Computed values

CaAl12O19 (P63mc), at 600 K by DFT (r2SCAN) -> phononic part of the thermal conductivity 2.7 W/mK, isotope-pure lattice thermal conductivity (LTC) 2.8 W/mK, lattice thermal conductivity at a grain size of 100 nm 2.7 W/mK, phonon thermal diffusivity 0.68 mm²/s, volumetric heat capacity at constant volume 3.99 MJ/(m³ K), heat-capacity-weighted anharmonic phonon linewidth as a percentage of frequency 5.5
CaFe3Si2 (P6/mmm) by DFT (r2SCAN) -> iron 3d occupation number per atom 6.9, occupied Fe 3d band centre relative to EF -2.44 eV, silicon 3p occupation number per atom 3.3, occupied Si 3p band centre relative to EF -3.63 eV
ZrMn4As2 (P42/mnm) by DFT (r2SCAN) -> plasma energy 2.13 eV, RMS Fermi velocity 1.87 ×10⁵ m/s, ρλ 22.7 ×10⁻¹⁶ Ω m², lowest Drude plasma frequency 1.96 eV, plasma frequency along the direction where it is highest 2.21 eV, resistivity–mean free path product along the best axis 20.8 ×10⁻¹⁶ Ω m²
MgSb4Te4 (P-3m1) by r2SCAN+rVV10 -> G-modulus 20 GPa, Young's modulus 51 GPa